Simulation summary

crystal & space group & theory & remark & result \\
\hline
Tl$_4$STe & P$\bar{1}$ & PET-MAD-S 1.6 (machine-learned potential) & - & volume of the unit cell 203.3 Å³; number of formula units Z 1 \\
AuAlS$_2$ & Ibam & optB88-vdW & - & unit cell volume (Z = 4) 348.3 Å³ \\
W$_2$ZrTiN$_4$ & P3m1 & PET-OMAD-S (machine-learned potential) & - & conventional cell volume 81.75 Å³; number of formula units Z 1; volume per atom 10.22 Å³ \\
CuNb$_2$S$_5$O & P1 & GGA-PBEsol & - & cell volume 185.0 Å³; number of formula units Z 1; volume per atom 20.56 Å³ \\
CaZn3Al & I4mm & optB88-vdW & - & unit cell volume (10 atoms) 190.5 Å³ \\
CsBiF$_6$ & R$\bar{3}$ & GGA-PBE & - & unit-cell volume (hexagonal axes) 512.4 Å³; number of atoms in the cell 24; volume per atom 21.35 Å³ \\
Co$_2$RhAl$_3$ & Cmmm & BLYP & - & unit cell volume 152.5 Å³; number of atoms in the cell 12 \\
Ba$_6$Ni$_5$O$_{15}$ & R32 & MACE-MPA-0 (machine-learned potential) & - & volume of the unit cell (hexagonal axes) 1126 Å³; number of formula units Z 3 \\
Ni3PtAl8 & Pm-3m & HISS & - & cell volume 184.6 Å³; number of atoms in the cell 12 \\
Ta$_2$Mo$_2$C$_3$ & R3m & r²SCAN & - & cell volume V (hexagonal axes) 246.2 Å³; number of formula units Z 3 \\
Y$_2$Te$_5$ & P4/nmm & r²SCAN & - & unit cell volume 433.6 Å³; number of atoms in the cell 14 \\
InN & P63/mmc & GFN1-xTB (tight binding) & - & conventional cell volume 60.74 Å³; number of formula units Z 2 \\
ordered InP$_{0.75}$As$_{0.25}$ & Cm & GGA-PBEsol & - & conventional cell volume 414.8 Å³; number of atoms in the cell 16 \\
Y$_{15}$TiSe$_{16}$S$_{16}$ & C2 & r²SCAN & - & cell volume 2267 Å³; number of formula units Z 2; volume per atom 23.61 Å³ \\
Nb$_5$H$_4$ & I4/m & r²SCAN & - & unit cell volume 203.6 Å³; number of atoms in the cell 18 \\
SrTiN2 & P4/nmm & r²SCAN+SOC & - & cell volume V 116.0 Å³; number of formula units Z 2; volume per atom 14.49 Å³ \\
hcp Ag & P63/mmc & EAM (force field) & - & cell volume V (2 atoms) 34.20 Å³ \\
hexagonal diamond Si & - & GFN1-xTB (tight binding) & - & unit cell volume (4 atoms) 88.10 Å³ \\
Ba4MgSi2N6 & Fddd & HSE06 & - & conventional cell volume 1816 Å³; number of formula units Z 8 \\
Ti2Cu3Al & Cmmm & EAM (force field) & doubtful: it relaxed to a cell whose proportions differ from the given one's by over 8% & unit cell volume 176.0 Å³; number of formula units Z 2; volume per atom 14.67 Å³ \\
Sr$_2$SnS$_4$ & Ama2 & r²SCAN+rVV10 & - & cell volume 748.4 Å³; number of atoms in the cell 28 \\
YO$_2$ & C2/m & r²SCAN & - & unit cell volume (Z = 4) 154.4 Å³ \\
Y2GaIn2As & Amm2 & GGA-PBE & - & cell volume V (Z = 2) 281.6 Å³; volume per atom 23.46 Å³ \\
SeS & P3221 & r²SCAN & - & unit-cell volume (Z = 3) 170.2 Å³ \\
Cd$_3$Mg$_3$S$_2$Se$_4$ & P3m1 & r²SCAN & - & cell volume V 316.5 Å³; number of formula units Z 1 \\
Ta$_3$C$_2$N & R3m & r²SCAN & - & unit cell volume (hexagonal axes, Z = 3) 198.7 Å³; volume per atom 11.04 Å³ \\
ZnSeS & P213 & r²SCAN & - & conventional cell volume (12 atoms) 230.4 Å³; volume per atom 19.20 Å³ \\
CrTiN2 & Cm & MACE-MPA-0 (machine-learned potential) & - & cell volume V (8 atoms) 71.09 Å³ \\
Ga$_6$NSbP$_2$As$_2$ & Pm & r²SCAN & - & unit cell volume 248.4 Å³; number of atoms in the cell 12; volume per atom 20.70 Å³ \\
YHfAg$_4$ & Cmmm & PET-OMat-S (machine-learned potential) & - & cell volume 242.0 Å³; number of atoms in the cell 12; volume per atom 20.17 Å³ \\
ordered PbS$_{0.5}$Se$_{0.5}$ & P4/nmm & rev-vdW-DF2 & - & unit cell volume 223.5 Å³; number of atoms in the cell 8; volume per atom 27.93 Å³ \\
Sn$_2$PtS$_4$Se$_2$ & Cm & PET-OMat-S+D3(BJ) (machine-learned potential) & doubtful: it relaxed to a cell whose proportions differ from the given one's by over 8% & unit cell volume (18 atoms) 387.0 Å³ \\